Calculated properties

* Cl7NaPdTi (C2/m): r²SCAN+U cell volume V 1192 Å³, number of atoms in the cell 40
* Li3Pt2Bi2 (P-4m2): r²SCAN+rVV10 cell volume V 130.1 Å³, number of atoms in the cell 7, volume per atom 18.59 Å³